Crystal & Symmetry & Theory & Remark & Result \\
\hline
hexagonal Pt$_3$U & P6$_3$/mmc, #194 & optB86b-vdW+SOC & - & total spin moment 0.89 μB per formula unit \\
tetragonal Sr$_4$As$_2$Te & I-42d, #122 & r2SCAN+rVV10 & - & net magnetic moment per formula unit 0.00 μB \\
Mg3Ni2Al2O8 & C2/m & PBEsol & - & total magnetic moment per formula unit 0.00 μB \\
trigonal CsTh$_{2}$AsP$_{2}$ & P$\bar{3}$m1 & r2SCAN+rVV10 & - & magnetic moment per formula unit 0.00 μB \\
CeNiBi & P63/mmc & r2SCAN+rVV10 & - & magnetic moment 1.0 μB per formula unit \\
tetragonal Ni$_3$PtMn$_3$Fe & P-4m2, #115 & r²SCAN & another spin order may be lower & net magnetic moment 15.89 μB per formula unit \\
monoclinic Hg$_2$SrBaO$_4$ & C2/m, #12 & r²SCAN & - & net moment per formula unit 0.00 μB \\
tetragonal Be$_2$TeSe & I-42d, #122 & r2SCAN+rVV10 & - & net magnetic moment 0.00 μB/formula unit \\
Cu2GeO5 & C2/c & r²SCAN & - & net magnetic moment per formula unit 0.00 μB \\
tetragonal Ru$_4$VSi$_3$ & P4/mmm, #123 & r²SCAN & - & total spin moment 0.00 μB per formula unit \\
K2Ge2O5 & C2/c & HSE06 & - & magnetic moment per formula unit 0.00 μB \\
monoclinic FeAg$_8$Sb$_7$S$_8$ & Cm, #8 & r2SCANh & - & magnetic moment per formula unit 3.00 μB \\
ZrRhIr2Au2 & C2/m & LDA & - & magnetic moment per formula unit 0.00 μB \\
rhombohedral CdCN$_2$ & R-3m, #166 & r2SCANh & - & net magnetic moment 0.00 μB per formula unit \\
rhombohedral ScDyNa$_2$Se$_4$ & R-3m, #166 & r2SCAN+rVV10 & 4f moments left out & net moment 0.00 μB per formula unit \\
triclinic VMnBiO$_5$ & P-1, #2 & r2SCAN+U & - & total spin moment per formula unit 0.00 μB \\
trigonal TiBiSbO$_6$ & P-31c, #163 & r²SCAN & - & magnetic moment 0.00 μB/formula unit \\
D019 Fe$_3$Ge & - & optB86b-vdW & - & net magnetic moment 6.17 μB per formula unit \\
Mn2Bi & P4/nmm & WC & not the ground state & total magnetic moment per formula unit 7.21 μB \\
Co2VSi & Fm-3m & r²SCAN & - & magnetic moment per formula unit 3.0 μB \\
CaFeO2 & C2/m & PBEsol & other calculations of this phase find no net moment & net magnetic moment 2.72 μB/formula unit \\
rhombohedral NbCrCSi & R3m, #160 & PBE & another spin order may be lower & magnetic moment 1.69 μB/formula unit \\
tetragonal Sn$_2$Zn$_2$Ba & P4/nmm, #129 & r²SCAN & - & total magnetic moment 0.00 μB per formula unit \\
monoclinic Y$_5$Ge$_2$O$_{12}$ & C2/m, #12 & r²SCAN & - & net moment 1.00 μB/formula unit \\
monoclinic NiSr$_2$BaO$_4$ & C2/c, #15 & HSE06 & another spin order may be lower & magnetic moment per formula unit 2.0 μB \\
monoclinic ScBiTe$_3$ & C2/m, #12 & r2SCAN+rVV10 & - & magnetic moment per formula unit 0.00 μB \\
triclinic W$_7$FeY$_{16}$O$_{48}$ & P1, #1 & r2SCAN0 & the magnetic order is undecided & total spin moment per formula unit 4.00 μB \\
monoclinic CdV$_2$Cl$_6$ & C2/m, #12 & rVV10 & not the ground state & magnetic moment 6.00 μB/formula unit \\
monoclinic MoLu$_2$O$_5$ & C2/m, #12 & r²SCAN & - & total spin moment per formula unit 0.00 μB \\
cubic TiNi$_4$SiO$_8$ & F-43m, #216 & r2SCAN+rVV10 & another spin order may be lower & total spin moment 8.00 μB per formula unit \\
tetragonal Sn$_4$RuMn & I422, #97 & MS2 & other calculations of this phase find no net moment & net moment 3.14 μB/formula unit \\
monoclinic SnHgAg$_2$Se$_2$S$_2$ & C2, #5 & r2SCAN+rVV10 & - & total magnetic moment 0.00 μB/formula unit \\